## BaCuScSe3 (P21/m)
HSEsol results
volume of the conventional unit cell (Z = 2): 291.2 Å³

## bcc Al
EAM (force field) results
volume of the conventional unit cell (2 atoms): 31.18 Å³
volume per atom: 15.59 Å³